We ran r2SCAN+rVV10 on LiAuCl2 in No. 132 and found that its cell volume is 200.1 Å³ and its number of atoms in the cell is 8.

We ran DFT-PBEsol on PrAg2In in No. 225 (remark: not the ground state) and found that its cell volume V is 344.9 Å³ and its number of formula units Z is 4.

We ran DFT-PBEsol on Ba3In2O6 in No. 139 and found that its cell volume V (22 atoms) is 375.3 Å³.

When Mn5Rh6Sn in No. 71 is calculated with DFT (r2SCAN), the cell volume V is 347.3 Å³ and the number of formula units Z is 2.

When CrGa4 in No. 229 is calculated with DFT (r2SCAN), the unit-cell volume is 175.6 Å³, the number of atoms in the cell is 10 and the volume per atom is 17.56 Å³.

We ran SevenNet-0+D3(BJ) (machine-learned potential) on Hg5Se3Te2 in No. 44 and found that its unit cell volume (20 atoms) is 635.8 Å³.

When FePt2Pd in No. 47 is calculated with rVV10, the volume of the conventional unit cell (Z = 1) is 60.70 Å³.

We ran SevenNet-0 (machine-learned potential) on SrZnBiF in P4/nmm and found that its unit cell volume (8 atoms) is 191.8 Å³.

When C19H18O in No. 5 is calculated with r2SCAN+rVV10, the unit-cell volume (Z = 2) is 667.3 Å³.

When SrBi2ZrO6 in R3 is calculated with AM05, the cell volume V (hexagonal axes, 30 atoms) is 472.1 Å³.

When zinc-blende SiGe in No. 216 is calculated with PET-OMAD-S (machine-learned potential), the unit cell volume is 169.7 Å³ and the number of formula units Z is 4.

We ran DFT (r2SCAN) on SmAl2Sn2 in No. 164 and found that its conventional cell volume (5 atoms) is 128.9 Å³.

We ran OFR2 on CuAuV2O6 in No. 146 (remark: doubtful: it relaxed to a cell whose proportions differ from the given one's by over 8%) and found that its volume of the unit cell (hexagonal axes, 30 atoms) is 325.8 Å³.

When Nb4InC2Te in No. 187 is calculated with DFT-PBEsol, the conventional cell volume is 124.8 Å³ and the number of formula units Z is 1.

We ran DFT (r2SCAN) on Na2ZnGeS3Te in No. 8 and found that its cell volume (Z = 2) is 384.9 Å³ and its volume per atom is 24.06 Å³.

We ran DFT (r2SCAN) on CaAuBi in No. 186 and found that its unit-cell volume is 157.2 Å³, its number of formula units Z is 2 and its volume per atom is 26.20 Å³.

When HfPt in No. 11 is calculated with DFT (r2SCAN), the unit-cell volume is 74.62 Å³, the number of formula units Z is 2 and the volume per atom is 18.66 Å³.

We ran MACE-MPA-0 (machine-learned potential) on rhombohedral BiFeO3 in R3c and found that its volume of the unit cell (hexagonal axes, 30 atoms) is 394.0 Å³.

When Mo3VS2Se6 in No. 6 is calculated with r2SCAN+D3(BJ), the unit cell volume (12 atoms) is 235.1 Å³ and the volume per atom is 19.59 Å³.

When KPdH in Cmcm is calculated with DFT-PBEsol, the cell volume is 259.6 Å³ and the number of atoms in the cell is 12.

We ran SevenNet-0 (machine-learned potential) on Pd3PtGe4 in Pm and found that its unit cell volume is 133.6 Å³ and its number of formula units Z is 1.

We ran r2SCAN+rVV10 on Cs2Ba3Cu2Sb2S10 in No. 12 and found that its unit cell volume is 998.6 Å³ and its number of atoms in the cell is 38.

When HoNiAl9 in No. 194 is calculated with DFT-PBE, the unit cell volume is 384.6 Å³ and the number of formula units Z is 2.

When IrGe in No. 62 is calculated with DFT-PBEsol, the volume of the conventional unit cell is 123.4 Å³, the number of formula units Z is 4 and the volume per atom is 15.43 Å³.